Simulation summary

1. Nb₃Se₈W (Cm, no. 8): r2SCAN+rVV10 Vzz(W) -17.6 ×10²¹ V/m², ηQ(W) 0.24
2. Cu₄NiZn₄ (I4/mmm, no. 139): r2SCAN Vzz(Ni) -1.90 ×10²¹ V/m², ηQ(Ni) 0.00, absolute value of eQV_zz/h at the nickel nucleus 7.43 MHz, highest nuclear quadrupole resonance frequency of nickel 3.72 MHz, Vzz(Cu) 1.87 ×10²¹ V/m², ηQ(Cu) 0.13
3. GeSe₂ (Ibam, no. 72): r2SCAN+rVV10 Vzz(Ge) 1.42 ×10²¹ V/m², ηQ(Ge) 0.43, absolute value of eQV_zz/h at the germanium nucleus 6.74 MHz, highest nuclear quadrupole resonance frequency of germanium 1.11 MHz, Vzz(Se) -40.7 ×10²¹ V/m², ηQ(Se) 0.45
4. Fe₆NiPd₅ (Immm, no. 71): r2SCAN Vzz(Ni) 0.45 ×10²¹ V/m², ηQ(Ni) 0.68, absolute value of eQV_zz/h at the nickel nucleus 1.75 MHz, highest nuclear quadrupole resonance frequency of nickel 0.937 MHz